DFT results

formula & symmetry & method & remark & result & lab value \\
\hline
C10H13BiI2O2 & C2/c & r²SCAN+rVV10 & - & E$_{hull}$ 194 meV per atom; atomisation energy per atom 4.42 eV atom⁻¹; volumetric mass density 3.01 g/cc; formation energy per atom including spin-orbit coupling -0.178 eV atom⁻¹ & - \\
Ti$_2$O(PO$_4$)$_2$ & P$\bar{1}$ & r²SCAN & - & E$_{hull}$ 34 meV per atom; atomisation energy per atom 6.02 eV atom⁻¹; volumetric mass density 2.52 g/cc & - \\
NpB$_2$O$_6$ & C2 & r²SCAN+rVV10 & - & E$_{hull}$ 0.0 meV per atom; atomisation energy per atom 6.61 eV atom⁻¹; volumetric mass density 5.26 g/cc; formation energy per atom including spin-orbit coupling -2.768 eV atom⁻¹ & - \\
KPbBiCl$_6$ & P$\bar{3}$1c & r²SCAN+rVV10 & - & E$_{hull}$ 50 meV per atom; atomisation energy per atom 3.13 eV atom⁻¹; volumetric mass density 3.78 g/cc; formation energy per atom including spin-orbit coupling -1.441 eV atom⁻¹ & - \\
Ra3PoSe2 & P-3m1 & r²SCAN+rVV10 & - & E$_{hull}$ 17 meV per atom; atomisation energy per atom 4.21 eV atom⁻¹; volumetric mass density 6.80 g/cc; formation energy per atom including spin-orbit coupling -2.040 eV atom⁻¹ & - \\
TlMgNpBr$_6$ & P$\bar{3}$1c & r²SCAN+U & - & E$_{hull}$ 42 meV per atom; volumetric mass density 4.81 g/cc & - \\
K$_2$Ge$_4$O$_7$ & P$\bar{3}$m1 & r²SCAN & - & E$_{hull}$ 0.0 meV per atom; atomisation energy per atom 4.65 eV atom⁻¹; volumetric mass density 3.79 g/cc & - \\
CrF3 & Fd-3m & r²SCAN+U & - & E$_{hull}$ 19 meV per atom; volumetric mass density 2.75 g/cc & CrF3 (rhombohedral, R-3c): density 3.78 g/cm³ (specific gravity) \\
BiIn$_2$RuO$_8$ & Cmmm & r²SCAN & - & E$_{hull}$ 42 meV per atom; atomisation energy per atom 4.34 eV atom⁻¹; volumetric mass density 7.33 g/cc; formation energy per atom including spin-orbit coupling -1.288 eV atom⁻¹ & - \\
Ba3V4S13 & C2/c & r²SCAN+rVV10 & - & E$_{hull}$ 110 meV per atom; atomisation energy per atom 4.65 eV atom⁻¹; volumetric mass density 3.25 g/cc & - \\
TlSmS$_2$ & R$\bar{3}$m & r²SCAN+rVV10 & 4f levels left out & E$_{hull}$ 0.0 meV per atom; volumetric mass density 6.48 g/cc; formation energy per atom including spin-orbit coupling -1.671 eV atom⁻¹ & - \\
NaAg$_5$Br$_6$ & C2/m & r²SCAN+rVV10 & - & E$_{hull}$ 6 meV per atom; atomisation energy per atom 2.81 eV atom⁻¹; volumetric mass density 6.04 g/cc & - \\
double perovskite Ca$_2$ScSbO$_6$ & - & r²SCAN & - & E$_{hull}$ 0.0 meV per atom; atomisation energy per atom 5.74 eV atom⁻¹; volumetric mass density 4.68 g/cc; formation energy per atom including spin-orbit coupling -2.962 eV atom⁻¹ & - \\
indium sesquiselenide (In$_2$Se$_3$) & C2/m & r²SCAN+rVV10 & - & E$_{hull}$ 85 meV per atom; atomisation energy per atom 3.27 eV atom⁻¹; volumetric mass density 5.43 g/cc & In2Se3 (phase not stated): cohesive energy 3.05 eV per atom (heats of formation), density 5.7 g/cm³ \\
IrO(Se$_2$O$_5$)(SeO$_3$) & Cc & r²SCAN+rVV10 & - & E$_{hull}$ 110 meV per atom; atomisation energy per atom 3.82 eV atom⁻¹; volumetric mass density 5.34 g/cc; formation energy per atom including spin-orbit coupling -0.651 eV atom⁻¹ & - \\
K$_2$HgSe$_2$ & C2/m & r²SCAN+rVV10 & - & E$_{hull}$ 22 meV per atom; atomisation energy per atom 2.57 eV atom⁻¹; volumetric mass density 4.05 g/cc; formation energy per atom including spin-orbit coupling -0.982 eV atom⁻¹ & - \\
Sr$_2$FeN$_2$ & P$\bar{1}$ & r²SCAN & - & E$_{hull}$ 12 meV per atom; atomisation energy per atom 4.31 eV atom⁻¹; volumetric mass density 4.65 g/cc & - \\
SrAg2Br4 & C2/m & r²SCAN+rVV10 & - & E$_{hull}$ 64 meV per atom; atomisation energy per atom 3.25 eV atom⁻¹; volumetric mass density 4.78 g/cc & - \\
AgMn$_6$(P$_3$O$_{10}$)(P$_2$O$_7$)$_2$ & P2$_1$/m & r²SCAN+U & - & E$_{hull}$ 0.0 meV per atom; volumetric mass density 3.83 g/cc & - \\
BiMnGeO$_5$ & C2/c & r²SCAN+U & - & E$_{hull}$ 16 meV per atom; volumetric mass density 6.87 g/cc; formation energy per atom including spin-orbit coupling -1.740 eV atom⁻¹ & - \\
La3SbO7 & Cmcm & r²SCAN & - & E$_{hull}$ 0.0 meV per atom; atomisation energy per atom 6.27 eV atom⁻¹; volumetric mass density 6.53 g/cc; formation energy per atom including spin-orbit coupling -3.155 eV atom⁻¹ & - \\
C16H16N2O4 & P-1 & r²SCAN+rVV10 & - & E$_{hull}$ 163 meV per atom; atomisation energy per atom 5.05 eV atom⁻¹; volumetric mass density 1.52 g/cc & - \\
CaZn(SO$_4$)$_2$ & P$\bar{3}$ & r²SCAN & - & E$_{hull}$ 55 meV per atom; atomisation energy per atom 4.61 eV atom⁻¹; volumetric mass density 3.41 g/cc & - \\
KNaUF6 & P-3 & r²SCAN+U & - & E$_{hull}$ 0.0 meV per atom; volumetric mass density 5.27 g/cc & - \\